First-principles data

Compound & Symmetry & Functional & Result \\
\hline
cubic chromium mononitride & - & DFT (r2SCAN) & volume of the unit cell (Z = 4) 71.12 Å³ \\
intermetallic TaNi6In & P4/mmm, no. 123 & DFT (LDA) & unit cell volume (Z = 1) 94.52 Å³ \\
intermetallic Ba2Pd3Ga2 & C2/m, no. 12 & DFT (r2SCAN) & cell volume 335.6 Å³; number of formula units Z 2; volume per atom 23.97 Å³ \\
WGeTi & I4mm, no. 107 & SevenNet-l3i5 (machine-learned potential) & unit cell volume 93.87 Å³; number of atoms in the cell 6 \\
B11 ZrAg & P4/nmm & DFT (r2SCAN) & volume of the unit cell (4 atoms) 80.03 Å³ \\
lanthanum molybdenum sulfide (La6MoS12) & R-3, no. 148 & DFT (r2SCAN) & unit cell volume (hexagonal axes, 57 atoms) 1516 Å³ \\
intermetallic Sc6GaAl2 & P4_2/mnm, no. 136 & DFT (r2SCAN) & unit-cell volume 382.1 Å³; number of formula units Z 2; volume per atom 21.23 Å³ \\
Li4MgBi3 & I4/mmm & DFT (PBE) & unit cell volume 370.6 Å³; number of atoms in the cell 16 \\
intermetallic HfMoAl & Amm2, no. 38 & DFT (r2SCAN) & unit cell volume (Z = 8) 419.3 Å³; volume per atom 17.47 Å³ \\
Sc3RhGaAl2SnGe & Pm, no. 6 & DFT (PBEsol) & cell volume (Z = 1) 161.5 Å³ \\
MgZn4S5 & Imm2 & DFT (PBEsol) & cell volume V (20 atoms) 396.9 Å³; volume per atom 19.85 Å³ \\
potassium metatitanate & Cmc2_1, no. 36 & r2SCANh & cell volume V 454.6 Å³; number of formula units Z 4 \\